{"compound": "Y5Cu2Au3Al15", "space_group": "I4mm", "method": "r2SCAN", "DOS(E_F) (with SOC) [per eV per atom]": 0.24}
{"compound": "K2NaPuCl6", "space_group": "P21/c", "method": "r²SCAN+U", "NN Pu–Cl separation [Å]": 2.72, "NN Na–Cl separation [Å]": 2.78, "NN K–Cl separation [Å]": 3.13}
{"compound": "PbCdSSe", "space_group": "R3m", "method": "PBEsol", "computed minimum direct band gap [eV]": 0.837}
{"compound": "BaNiO2", "space_group": "Cmcm", "method": "LDA", "remark": "without LO-TO splitting", "ω_max(Γ) [1/cm]": 607}
{"compound": "CaYbI4", "space_group": "P2/m", "method": "r²SCAN+rVV10", "NN Yb–I separation [Å]": 3.11, "NN Ca–I separation [Å]": 3.12}
{"compound": "GeSb2Se4", "space_group": "R3m", "system": "conduction electrons", "method": "HSE06 + SOC", "thermoelectric power at 600 K and a carrier density of 1e+18 cm⁻³ [μV K⁻¹]": 16, "thermoelectric power at 600 K and a carrier density of 1e+19 cm⁻³ [μV K⁻¹]": -94, "thermoelectric power at 600 K and a carrier density of 1e+20 cm⁻³ [μV K⁻¹]": -135, "thermoelectric power at 600 K and a carrier density of 1e+21 cm⁻³ [μV K⁻¹]": -64}
{"compound": "CsHSi2O5(011) slab", "space_group": "Pnma", "system": "outermost layer half a plane of H, subsurface O", "method": "r2SCAN", "surface formation energy [J m-2]": 0.34}
{"compound": "TiO2-II", "space_group": "Pbcn", "method": "r2SCAN", "vibrational free energy at 50 K [meV atom⁻¹]": 73, "vibrational free energy at 100 K [meV atom⁻¹]": 72, "vibrational free energy at 200 K [meV atom⁻¹]": 66, "vibrational free energy at 298 K [meV atom⁻¹]": 54, "vibrational free energy at 600 K [meV atom⁻¹]": -20, "vibrational free energy at 1000 K [meV atom⁻¹]": -173}